{"formula": "BiCd2FeO6", "sg": "No. 14", "xc": "r²SCAN+U", "calculated minimum direct band gap [eV]": 0.95, "calculated E_g^SOC [eV]": 0.97}
{"formula": "auricupride (Cu3Au)", "case": "dilute solid solution of calcium", "xc": "r²SCAN", "remark": "it replaces Cu; with a chemical potential of -0.03 eV for the replaced atom", "solution energy relative to the elemental solute [eV]": 0.29}
{"formula": "ZnIn2Te3Se", "sg": "P1", "case": "Zn vacancy", "xc": "DD-RSH-CAM", "remark": "further charges may be stable", "(1-/2-) CTL above the VBM [eV]": 0.95, "(1-/2-) CTL below the CBM [eV]": 0.95}
{"formula": "CsAgCl2", "sg": "Cmcm", "case": "V on Ag's site", "xc": "r²SCAN+rVV10 with HSE06 band edges", "remark": "further charges may be stable", "number of unpaired electrons in the +2 charge state": 2, "number of unpaired electrons in the +1 charge state": 3, "number of unpaired electrons in the 0 charge state": 4}
{"formula": "1T-PtS2", "sg": "No. 164", "case": "manganese substitutional on platinum (Mn_Pt)", "xc": "r²SCAN+rVV10 with HSE06 band edges", "ZPL (h⁺ capture at q = -1) [eV]": 0.90, "lattice relaxation energy for hole capture by the -1 charge state [eV]": 0.14, "mean energy of the phonons coupled to hole capture by a centre of charge -1 [meV]": 32, "vertical emission energy for radiative hole capture by the -1 state [eV]": 0.77}
{"formula": "Ga2S3", "sg": "I41md", "case": "-1% uniaxial strain along [001]", "xc": "GGA-PBEsol", "directional harmonic mean hole mass ⟨1/m_h*⟩⁻¹ [m₀]": 0.598, "E_strain [meV/atom]": 0.525, "axial stress under uniaxial loading (tensile positive) [GPa]": -0.486}
{"formula": "AgCuZnSnTe4", "sg": "No. 40", "xc": "GGA-PBEsol", "cell volume per atom [Å^3/atom]": 29.5}
{"formula": "Zr2AgAl2", "sg": "No. 127", "xc": "GGA-PBEsol", "formation energy from the elements [eV/atom]": -0.39}
{"formula": "Zn2SiO5", "sg": "No. 44", "case": "p-type conduction", "xc": "r²SCAN + SOC", "remark": "The holes are so heavy that they may hop rather than move in bands, which the calculation assumes", "maximum PF/τ at room temperature [×10¹⁰ W/(m K² s)]": 9.1, "maximum PF/τ at 600 K [×10¹⁰ W/(m K² s)]": 7.0, "maximum PF/τ at 900 K [×10¹⁰ W/(m K² s)]": 5.2}
{"formula": "MgNi2H3", "sg": "No. 64", "case": "(110) surface, thickness t = 4.0 Å", "xc": "r²SCAN", "workfunction [eV]": 3.45}
{"formula": "MgFeCrO4", "sg": "No. 74", "xc": "r²SCAN+U and HSE06", "static dielectric constant κ": 11.3}
{"formula": "Ti6Fe2Co3Ir", "sg": "I4mm", "xc": "r²SCAN+rVV10", "remark": "doubtful", "mean density of states in a window of roughly ±0.4 eV centred on E_F [states/eV per atom]": 0.556, "DOS spin polarization near E_F [%]": 51.14, "max. atomic spin moment m_s [μB]": 1.567}